Simulation summary

| Formula | Space group | Theory | Remark | Result |
|---|---|---|---|---|
| HfCrSi | P-62m | r2SCAN | - | V/N 15.6 A^3/atom |
| Heusler Co$_{2}$TiGe(110) slab | - | r2SCAN | on (110), next to Ti | r2SCAN E$_{act}$ for NH$_{3}$_ads dissociation 0.80 eV; r2SCAN transition-state energy for NH$_{3}$ dissociation -0.4 eV |
| I-42d CuInSe2(101) on R-3c Al2O3(01-12) | - | r2SCAN+rVV10 with HSE06 band edges | - | E$_{v}$(film) - E$_{v}$(substrate) 3.00 eV; E$_{c}$(film) - E$_{c}$(substrate) -4.45 eV |
| Ca$_{2}$NiRhO$_{6}$ | C2/m, No. 12 | HSE06 | - | calculated bandgap energy 1.01 eV |